Computed values

1. SiTeO4 in Cmmm, No. 65: PET-OMat-S (machine-learned potential) unit-cell volume (12 atoms) 134.7 Å³
2. rhombohedral LaAlO3 in R-3c: r²SCAN unit cell volume (hexagonal axes, Z = 6) 327.3 Å³, volume per atom 10.91 Å³